Calculated properties

When BiNbS2 [P6_3/mmc] is calculated with r²SCAN, the conventional cell volume (8 atoms) is 174.6 Å³ and the volume per atom is 21.83 Å³. When gamma-TiCu is calculated with LDA, the conventional cell volume (Z = 2) is 53.28 Å³.